Calculated properties

formula	space group	case	functional	remark	result
Sb2S3	C2/m, #12	-	r2SCAN+rVV10	-	electron mass (at 5° from the normal to the ab plane) 0.30 m_e; electron mass (along b) 0.31 m_e; electron mass (at 5° from a) 0.37 m_e
In6Al2P5As3	Cm, #8	-	PET-OMat-S (machine-learned potential)	-	shear modulus (Hill average) 31.91 GPa; Young's modulus (Hill average) 81.14 GPa; Poisson's ratio (Hill average) 0.271; Vickers hardness (empirical estimate) 4.819 GPa; longitudinal speed of sound in a polycrystal 4.760 km/s; transverse speed of sound in a polycrystal 2.667 km/s
SiTeSe	C2/m, #12	-	r2SCAN+rVV10	elastically unstable	elastic constant (C46) 0.4 GPa
Rb3Ta(O2)4	I-42m, #121	at 300 K	r2SCAN	-	cubic forces at classical thermal displacements percent of harmonic 20; four phonon percent of heat carrying phonons scattering 29
SiGe covered by a-Nb0.7Si0.3O2.35	-	-	dielectric-dependent PBE0	a learned potential made the glass; this method failed its lab check	computed insulator gap 5.714 eV
C12H9ClN4O3	Cc, #9	-	r2SCAN with spin–orbit coupling	-	valence spin splitting 0.00 meV; conduction spin splitting 0.00 meV
YAB (YAl3(BO3)4)	R32, #155	mobile holes (h⁺)	HSE06 with spin–orbit coupling	The holes are so heavy that they may hop rather than move in bands, which the calculation assumes	Seebeck coefficient at 900 K (doping 1e+18 per cm³) 968 μV/K; Seebeck coefficient at 900 K (doping 1e+19 per cm³) 769 μV/K; Seebeck coefficient at 900 K (doping 1e+20 per cm³) 571 μV/K; Seebeck coefficient at 900 K (doping 1e+21 per cm³) 373 μV/K
In2SiS3	P-1, #2	conduction electrons	r2SCAN with spin–orbit coupling	-	highest power factor over relaxation time (300 K) 13 ×10¹⁰ W/(m K² s); highest power factor over relaxation time (600 K) 32 ×10¹⁰ W/(m K² s); highest power factor over relaxation time (900 K) 41 ×10¹⁰ W/(m K² s)
CsRbAuP	P21/m	K substituting for Rb, 1 in 8	r2SCAN+rVV10	-	substitution energy 0.02 eV
Ba2PCl	R-3m, #166	conduction electrons	r2SCAN with spin–orbit coupling	-	Seebeck coefficient at 600 K (doping 1e+18 per cm³) -601 μV/K; Seebeck coefficient at 600 K (doping 1e+19 per cm³) -403 μV/K; Seebeck coefficient at 600 K (doping 1e+20 per cm³) -213 μV/K; Seebeck coefficient at 600 K (doping 1e+21 per cm³) -70 μV/K
PdCuAl3	P3m1	-	r2SCAN	-	plasma frequency 5.87 eV; rms Fermi velocity 10.5 ×10⁵ m/s; resistivity times mean free path 15.1 ×10⁻¹⁶ Ω m²; lowest plasma frequency 5.16 eV; highest plasma frequency 6.19 eV; resistivity times mean free path along best axis 13.7 ×10⁻¹⁶ Ω m²
CaCu3O4	Cmmm, #65	-0.5% uniaxial strain along [010]	HSE06	doubtful	largest spin moment on one atom 0.650 μB
Li2ErTmS4	P2/m, #10	-	r2SCAN	-	mean Bader basin volume (Li) 3.9 Å³; mean Bader basin volume (Er) 14.4 Å³; mean Bader basin volume (Tm) 14.0 Å³; mean Bader basin volume (S) 30.5 Å³
monolayer PtSe2 stacked on monolayer WSeTe	-	-	r2SCAN+rVV10	-	binding energy 16.4 meV/Å²; spacing 3.69 Å; interface dipole 0.215 eV
PbSnMgTe3	C2/c	C2 order with 71% unlike pairs	PBEsol	doubtful	mean electron mass 0.21 electron masses
Ba5ScSe6	C2/m	-	r2SCAN+rVV10	-	electrons per atom (filled shells, Ba 5p) 6.0; band centre from the Fermi level (filled shells, Ba 5p) -14.38 eV; electrons per atom (filled shells, Sc 3d) 1.6; electrons per atom (filled shells, Se 4p) 5.3; band centre from the Fermi level (filled shells, Se 4p) -3.64 eV
Cu2TiS4	Imma, #74	(001)-oriented surface, outermost layer half a plane of Cu, subsurface 2 S	r2SCAN	-	work function 6.00 eV
Rb2SnTe2S	P-1, #2	-	r2SCAN+rVV10	-	band centre from the valence band top (filled shells, Te 5s) -9.73 eV; electrons per atom (filled shells, Te 5p) 4.8; band centre from the valence band top (filled shells, Te 5p) -0.90 eV; electrons per atom (filled shells, S 3p) 4.8; band centre from the valence band top (filled shells, S 3p) -2.39 eV
Hf3NiRh2Al3	P-62m, #189	-	r2SCAN	-	reflectance (450 nm) 53 %; reflectance (550 nm) 54 %; reflectance (633 nm) 51 %; reflectance (650 nm) 51 %
VNiSi	P-62m, #189	-	r2SCAN	-	density 6.25 g/cm³; energy above competing phases -55 meV/atom; cohesive energy 5.28 eV/atom; states at Fermi level 0.11 per eV per atom
Ca8Rh3Au2	Cmmm, #65	-	r2SCAN	-	interband ε2 (0.5 eV) 60; interband ε2 (0.75 eV) 39; interband ε2 (1 eV) 33; interband ε2 (1.25 eV) 31; interband ε2 (1.5 eV) 25; interband ε2 (2 eV) 13
Pb2Cl3F	C2/m	-	r2SCAN+rVV10	-	mean electron mass 0.80 electron masses
AgScP2Se6	P-31c	holes	HSE06 with spin–orbit coupling	-	highest power factor over relaxation time (300 K) 16 ×10¹⁰ W/(m K² s); highest power factor over relaxation time (600 K) 22 ×10¹⁰ W/(m K² s); highest power factor over relaxation time (900 K) 28 ×10¹⁰ W/(m K² s)
MgCrO4·5H2O	P-1, #2	-	r2SCAN+rVV10	-	mean electron mass 24.00 electron masses